DFT results

formula  symmetry  case  theory  remark  result
CuCr2O6  P-1  -  r2SCAN+U  -  magnitude of the Cr quadrupole coupling constant 22.6 MHz; max. NQR freq. (Cr) 12.9 MHz
Pa2GeAs3  P-4m2  -  r2SCAN  -  color coordinate L* 78; redness (a*) 0.00; CIELAB b* -1; C* 1
YCo9Al2  P4/mbm  -  r2SCAN  -  electric field gradient Vzz at Y -3.24 ×10²¹ V/m²; Y quadrupolar asymmetry parameter ηQ 0.00; electric field gradient Vzz at Al -0.85 ×10²¹ V/m²; Al quadrupolar asymmetry parameter ηQ 0.39; magnitude of the Al quadrupole coupling constant 3.00 MHz; max. NQR freq. (Al) 0.875 MHz
amorphous Si0.71Mg0.29O0.437N0.849  -  -  r2SCAN+rVV10  a learned potential made the glass  optical dielectric constant 3.55; static dielectric constant (electronic + ionic) 9.24
aluminum telluride (Al2Te3)  I4_1md  -  WC  -  effective mass of electrons 0.38 m₀
junction between SrHfO3 and LaScO3 on LaGa0.5In0.5O3(001)  -  -  a dielectric-dependent hybrid with spin–orbit coupling  -  valence band offset (SrHfO3 relative to LaScO3) -0.481 eV; calculated band gap of SrHfO3 6.304 eV; calculated band gap of LaScO3 6.187 eV
C8H4N2S2  P21/c  at 3 GPa  r2SCAN+D3(BJ)  -  calculated energy band gap 2.8 eV
IrTaO4  I4_1md  -  r2SCAN  -  rms displacement of Ir along c at 298 K 0.052 Å; r.m.s. amplitude of thermal vibration of Ir transverse to the c-axis at T = 298 K 0.048 Å; rms displacement of Ta along c at 298 K 0.062 Å; r.m.s. amplitude of thermal vibration of Ta transverse to the c-axis at T = 298 K 0.058 Å; rms displacement of O along c at 298 K 0.065 Å; r.m.s. amplitude of thermal vibration of O transverse to the c-axis at T = 298 K 0.075 Å
SrHfAs2  R-3m  -  r2SCAN  -  interband part of Im ε(ω) at a photon energy of 0.5 eV 1.3; interband part of Im ε(ω) at a photon energy of 0.75 eV 0.29; interband part of Im ε(ω) at a photon energy of 1 eV 3.1; interband part of Im ε(ω) at a photon energy of 1.25 eV 17; interband part of Im ε(ω) at a photon energy of 1.5 eV 20; interband part of Im ε(ω) at a photon energy of 2 eV 15
Hg3SnTe2F6  C2/m  -  r2SCAN+rVV10 shifted to the HSE06 gap  -  long-wavelength refractive index 2.32; electronic dielectric constant 5.37; RI at 589 nm 2.50; zero-frequency electronic birefringence Δn(0) 0.270; refractive-index anisotropy at 589 nm 0.333; Abbe number Vd 9.0
KAu2P2  I4/mmm  on the lattice of KRh2P2  PBEsol  -  calculated energy band gap 0.0 eV
CdBe4S2Se3  R3m  -  r2SCAN  -  effective mass of electrons 0.39 m₀
antiperovskite Lu3AlC  Pm-3m  -  LDA  -  density of electronic states g(E) within roughly 0.2 eV on either side of the Fermi level 0.254 states/eV per atom
lanthanum oxyhydride (LaHO)  P4/nmm  positive charge carriers (holes)  HSE06 with spin–orbit coupling  -  Seebeck coefficient α for a doping density of 1e+18/cm³ at 600 K 571 μV/K; Seebeck coefficient α for a doping density of 1e+19/cm³ at 600 K 374 μV/K; Seebeck coefficient α for a doping density of 1e+20/cm³ at 600 K 187 μV/K
interface between Ag(001) and PbWO4(101)  -  -  r2SCAN+rVV10 with HSE06 band edges  -  n-SBH 1.70 eV
CaTaPd6  P4/mmm  -  r2SCAN  -  shear modulus 71.1 GPa; elastic modulus (E) 184 GPa; Poisson ratio 0.29; density ρ 11.1 g/cm³; inverse volume compressibility 149 GPa; universal elastic anisotropy index 0.23
SrNi4Si4  P4_2/nmc  -  r2SCAN  -  shortest Ni–Si bond length 2.30 Å; shortest Sr–Si bond length 3.07 Å
HfZr2NiIr2Ga3  Amm2  -  r2SCAN  -  optical dielectric constant (real part, 633 nm) 6.6; optical dielectric constant (imaginary part, 633 nm) 24
Zr32BC24N7  Pmmm  -  r2SCAN  -  formation energy from the elements -1.2 eV/atom
Tl2ErYSe4  P2/m  -  r2SCAN+rVV10  -  volume per atom 28 A^3/atom
Nb4SnB3  P6_3/mmc  -  r2SCAN  -  calculated energy band gap 0.0 eV
Pt2Si/Si(111) interface, with S segregation  -  -  r2SCAN with HSE06 band edges  this method failed its lab check  n-SBH 0.55 eV; p-SBH 0.57 eV
PbSi4C5  P3m1  -  PET-MAD-S 1.6 (machine-learned potential)  -  formation energy from the elements 0.2 eV/atom
KBa4Sb3O12  Im-3m  -  HSE06  -  calculated electronic band gap Eg with SOC included 3.91 eV